First-principles data

formula & space group & system & functional & remark & result \\
\hline
monoclinic ordered AgIn0.5Al0.5O2 & Pc & - & DFT-r2SCAN & - & density 6.06 g/cm³; energy above competing phases 169 meV/atom; cohesive energy 4.43 eV/atom \\
hexagonal Zn2CoZr6 & P-62m & - & DFT-r2SCAN & - & unscreened plasma energy of free electrons 2.87 eV; least unscreened plasma energy over polarisations 1.97 eV; lowest plasmon 16.14 eV; plasmonic quality −ε1/ε2 at 633 nm 0.05; sunlight absorbed by an opaque piece 39 %; daylight through a 10 nm film 21 % \\
hexagonal NbTi2B6 & P6/mmm & - & DFT-r2SCAN & - & quadrupole coupling size (Nb) 39.3 MHz; highest NQR line (Nb) 6.54 MHz; field gradient Vzz (B) 0.21 ×10²¹ V/m²; field gradient's asymmetry (B) 0.78; quadrupole coupling size (B) 0.204 MHz; highest NQR line (B) 0.112 MHz \\
tetragonal Sn3Pt4CaBa2 & P-4m2 & - & DFT-r2SCAN & - & quadrupole coupling size (Ca) 3.31 MHz; highest NQR line (Ca) 0.709 MHz \\
B3 ZnO & - & zinc-site copper (Cu_Zn), at the chemical potential limit most favorable to the defect & r2SCAN with HSE06 band edges & - & formation energy with Fermi level at valence band top (charge 0) 0.85 eV; formation energy with Fermi level at valence band top (charge -1) 3.36 eV \\
orthorhombic IrMgGe & Pnma & - & DFT-r2SCAN & - & reflectance (450 nm) 40 %; reflectance (550 nm) 48 %; reflectance (633 nm) 53 %; reflectance (650 nm) 53 % \\
orthorhombic AuPtRuV & Pmmm & - & MACE-MPA-0 (machine-learned potential) & - & formation energy -0.1 eV per atom \\
Ga2Al3AsSb4 & Cm & (010) surface, 8.6 Å film & DFT (LDA) & - & surface ionization energy 5.0 eV \\
BaSrHfZrO6 & P21 & - & DFT-r2SCAN & - & field gradient Vzz (Zr) -0.81 ×10²¹ V/m²; field gradient's asymmetry (Zr) 0.74; quadrupole coupling size (Zr) 3.45 MHz; highest NQR line (Zr) 0.954 MHz \\
monoclinic ordered Ca3BiAs0.5P0.5 & P2_1/c & bismuth-site oxygen (O_Bi), at the chemical potential limit most favorable to the defect & r2SCAN+rVV10 with HSE06 band edges & - & formation energy with Fermi level in mid gap 2.07 eV \\
perovskite CdCsF3 & - & - & G0W0+BSE & - & binding energy of the lowest direct exciton 1.115 eV; energy of the lowest bright exciton 6.357 eV; onset of strong absorption (10 per μm) 6.151 eV; reflectance at 589 nm 5.300 %; refractive index at 589 nm 1.598 \\
orthorhombic Ir2Os & Immm & (051) surface & r2SCAN+rVV10 & - & work function 5.3 eV \\
tetragonal BaLiSeH & P4/nmm & - & MACE-MPA-0 (machine-learned potential) & - & lowest optical phonon at the zone centre (negative if imaginary) -271.7 cm⁻¹ \\
monoclinic PtRh2Ni6 & C2/m & - & DFT-r2SCAN & - & site moments (Rh) 0.86 μB; site moments (Pt) 0.39 μB \\
monoclinic Np2BiTl3S6 & C2/m & - & r2SCAN+rVV10 & - & mean Bader charge (Tl) 0.60 e; mean Bader charge (Bi) 1.35 e; mean Bader charge (Np) 1.87 e; mean Bader charge (S) -1.15 e \\
hexagonal Ni3SiBi2 & P6_3/mmc & (0001) surface, slab: large & RPBE & - & adsorption energy of H by RPBE 0.44 eV \\
tetragonal In6YLa & P4/mmm & - & DFT-r2SCAN & - & colour CIELAB (L*) 88; colour CIELAB (a*) -2; colour CIELAB (b*) 3; colour CIELAB (C*) 4 \\
Mn2FeAs & F-43m & +2% biaxial strain in the (110) plane & DFT-PBEsol & doubtful & orbital moment of the most magnetic element 0.015 μB; energy relative to the unstrained cell 9.814 meV/atom; mean in-plane stress, positive in tension 6.756 GPa \\
monoclinic RuZrCa2O6 & P2_1/c & - & DFT-r2SCAN & - & plasma frequency 0.54 eV; rms Fermi velocity 1.18 ×10⁵ m/s; resistivity times mean free path 239 ×10⁻¹⁶ Ω m²; lowest plasma frequency 0.49 eV; highest plasma frequency 0.58 eV; resistivity times mean free path along best axis 197 ×10⁻¹⁶ Ω m² \\
trigonal GaAgCaF6 & P-31c & - & DFT-r2SCAN & has imaginary modes & most imaginary phonon frequency -21 cm-1; highest phonon frequency 540 cm-1; highest longitudinal phonon frequency at gamma 540 cm-1 \\
orthorhombic Al4GaNAs4 & Imm2 & external pressure of 6 GPa & DFT-r2SCAN & without LO-TO splitting & highest zone-center phonon frequency 733 cm⁻¹ \\
B-type Y2O3 & - & at 600 kelvin & DFT-r2SCAN & - & lattice thermal conductivity (a) 2.4 W/(m K); lattice thermal conductivity (b) 2.7 W/(m K); lattice thermal conductivity (c) 2.3 W/(m K) \\
LaCrO3 & R-3c & - & r2SCAN+U & without LO-TO splitting & highest zone-center phonon frequency 744 cm⁻¹ \\
Ta(110) [Im-3m]/Sb2Se3(100) [Pnma] Schottky contact & - & - & r2SCAN+rVV10 with HSE06 band edges & this method failed a lab check: a barrier's change between two metals on one substrate & electron barrier 0.65 eV; hole barrier 0.69 eV \\
triclinic Cd2AuAg3O8 & P-1 & - & optB86b-vdW & - & theoretical band gap 0.9 eV \\
KLiZnO2 & C2/m & - & DFT-r2SCAN & - & rms displacement at 298 K (K, a) 0.125 Å; rms displacement at 298 K (K, b) 0.124 Å; rms displacement at 298 K (K, c) 0.118 Å; rms displacement at 298 K (Li, a) 0.099 Å; rms displacement at 298 K (Li, b) 0.094 Å; rms displacement at 298 K (Li, c) 0.111 Å \\
GeI3Br4 & Amm2 & - & r2SCAN+rVV10 & - & states at Fermi level with spin-orbit coupling 0.07 per eV per atom \\
C14H8S2 & P21/c & - & HSE06+D3(BJ) & doubtful & hole mass (harmonic mean over directions) 5.173 m_e \\
triclinic C4H10Se & P1 & +1.5% (010) biaxial strain & HSE06+D3 & - & mean electron effective mass 1.04 electron masses \\
monoclinic PaRb2I4Br2 & C2/m & - & r2SCAN+rVV10 & - & band centre from the valence band top (filled shells, I 5p) -2.75 eV; electrons per atom (filled shells, Br 4p) 5.3; band centre from the valence band top (filled shells, Br 4p) -3.42 eV \\
monoclinic ZrHfPbCaO6 & Cm & - & DFT-HSE06 & - & formation energy -3.0 eV per atom \\
orthorhombic VScO4 & Cmcm & oxygen-site chlorine (Cl_O), crystallographic site 8f, atomic coordinates (0, 0.24, 0.04) & r2SCAN with HSE06 band edges & further charges may be stable & unpaired electrons (charge +1) 0.00; unpaired electrons (charge 0) 1 \\